Calculated properties

Rb5AgSb2 (R-3m) / a learned potential, at 300 K with vibrations, on a structure that the potential relaxed and DFT didn't / mean atomic volume at T = 300 K from a machine-learned force field with lattice vibrations: 41.47 A^3/atom
Hf6CoSb2 (P-62m) / r2SCAN / calculated band gap: 0.00 eV
Ba2FeSbO6 (P4/mmm) / HSE06 / E_form: -2.20 eV atom⁻¹
lanthanum oxytelluride (I4/mmm) / PBE / effective mass of electrons: 0.60 m_0
alpha-diplatinum silicide, at p = 6 GPa / r2SCAN / basal-plane resistivity scaling figure of merit (ρ_0λ): 17.18 10⁻¹⁶ Ω m² / ρλ along the c-axis: 6.163 10⁻¹⁶ Ω m²
gamma-TiAl (P4/mmm) / PBEsol / ρ_ph(300 K) in the ab plane: 16.69 uOhm cm / phonon contribution to the c-axis resistivity at 300 K: 31.26 uOhm cm / electron-phonon coupling constant λ: 0.437 / mean free path l_e of conduction electrons at 300 K: 5.102 nm [measured: TiAl (phase not stated): resistivity 48.5 μΩ cm (fused sample)]
anti-K2NiF4-type K4OBr2 / r²SCAN+rVV10 (remark: without LO-TO splitting) / highest-frequency Γ mode without LO–TO splitting: 301 cm^-1
Li5In2Al3S10 (C2) / r2SCAN / magnetic moment: 0.00 μB/atom